Compound & Symmetry & System & Functional & Result & measured \\
\hline
KAlSn5 & Cmc21 & - & PBE & average volume per atom 32.7 A^3/atom & - \\
rock-salt PbTe & - & - & PBEsol & Voigt–Reuss–Hill shear modulus 27.12 GPa; E_Hill 67.77 GPa; elastic constant C11 125.6 GPa; elastic constant C12 4.72 GPa; elastic constant C44 14.79 GPa; Γ-point frequency of the computational cell's topmost phonon branch 81.36 1/cm & shear modulus 21.1 GPa (300 K, ultrasonic pulse-echo), Young's modulus 56 GPa (cubic, polycrystal, 293 K, isotropic average from single-crystal data), C11 107.95 GPa (single crystal, 303.2 K), C12 7.64 GPa (single crystal, 303.2 K), C44 13.22 GPa (rock salt, 300 K) \\
half-Heusler TiCoSb & - & - & PBEsol & formation enthalpy -0.72 eV per atom & - \\
rock-salt InN(110) & Fm-3m & 11.5 Å film & LDA & DOS within ~0.2 eV of EF 0.176 states/eV per atom & - \\
CsLiBi2 & R-3m & - & r²SCAN & density 5.46 g/cm^3; energy above the convex hull of competing phases 124 meV per atom; cohesive energy (E_coh) 2.07 eV per atom; D(EF) 0.36 per eV per atom & - \\
Mg5TeSe3S & P1 & - & an optimally tuned hybrid with spin-orbit coupling & calculated energy gap 4.42 eV & - \\
KMnO4 & Pnma & - & r²SCAN & density 2.80 g/cm^3; energy above the convex hull of competing phases 9 meV per atom; cohesive energy (E_coh) 4.13 eV per atom & density 2.7 g/cm³ (orthorhombic, 298 K), cohesive energy 3.8068 eV per atom (298 K) \\
Ti2CuAl & I4/mmm & - & PET-OMat-S (machine-learned potential) & min. optical phonon freq. at Γ (imag. as negative) 158.9 1/cm & - \\
SiO(SO4) & C2/c & - & PBE & average volume per atom 10.5 A^3/atom & - \\
Gd2ScH3S3 & P-62m & - & r²SCAN & density 5.79 g/cm^3; cohesive energy (E_coh) 4.76 eV per atom & - \\
Na2ZnGeSe4 & I-42m & - & PET-OMAD & temperature derivative of pressure at constant volume and 300 K from a machine-learned interatomic potential 2.46 MPa/K & - \\
KMg4P3 & R-3m & - & r²SCAN & density 2.05 g/cm^3; energy above the convex hull of competing phases 26 meV per atom; cohesive energy (E_coh) 3.02 eV per atom & - \\
LaYCo6Ni4 & P6/mmm & - & r²SCAN & magnetic moment per atom 0.94 μB per atom & - \\
Nb3ReOs2 & P-3m1 & - & r²SCAN & density 14.57 g/cm^3; energy above the convex hull of competing phases 41 meV per atom; cohesive energy (E_coh) 7.43 eV per atom; D(EF) 0.78 per eV per atom & - \\
3R-MoSe2 & R3m & sheet, 3 layers & rev-vdW-DF2 & cleaving energy 0.39 J/m^2 & - \\
NaV3(BO3)2(CO3)2 & P-1 & - & r²SCAN & average volume per atom 9.4 A^3/atom & - \\
AcUO4 & C2/m & - & r²SCAN & density 9.91 g/cm^3; energy above the convex hull of competing phases 30 meV per atom; cohesive energy (E_coh) 7.10 eV per atom & - \\
TlCuFe2Te4 & Fmm2 & - & r²SCAN+rVV10 & maximal altermagnetic spin-splitting energy 0.30 eV; average altermagnetic spin splitting 0.055 eV; altermagnetic (AM) stabilisation energy ΔE = min(E_non-AM) − min(EAM) 3.2 meV per magnetic atom & - \\
TiNbGe & P3m1 & - & r²SCAN & min. optical phonon freq. at Γ (imag. as negative) 106.8 1/cm & - \\
Ba2ZrTiO6 & Fm-3m & - & PBEsol & static dielectric constant κ 107.7 & - \\
AlSbI5 & P-1 & - & r²SCAN+D4 & density 4.44 g/cm^3; energy above the convex hull of competing phases 50 meV per atom & - \\
CsCu3S2 & P-3m1 & - & r²SCAN+rVV10 & magnetic moment per atom 0.00 μB per atom & - \\
CuGa2Ge2P5 & C2 & - & r²SCAN & formation enthalpy -0.29 eV per atom & - \\
YThC4 & P4/mmm & - & r²SCAN & average volume per atom 14.8 A^3/atom & - \\